Simulation summary

Q: What does r2SCAN+rVV10 give for C6H3KN2O4 (space group Cc)?
A: The elastic modulus c11 is 51.9 GPa, the elastic modulus c12 is 13.2 GPa, the elastic modulus c13 is 63.3 GPa, the elastic modulus c22 is 56.5 GPa, the elastic modulus c23 is 18.1 GPa and the elastic modulus c33 is 84.0 GPa.

Q: What does r2SCAN+SOC give for electrons in Rb2Pd(NO2)2Cl2 (space group Cmce)?
A: The highest power factor normalised by the relaxation time at 300 K is 16 ×10¹⁰ W/(m K² s), the highest power factor normalised by the relaxation time at 600 K is 19 ×10¹⁰ W/(m K² s) and the highest power factor normalised by the relaxation time at 900 K is 18 ×10¹⁰ W/(m K² s).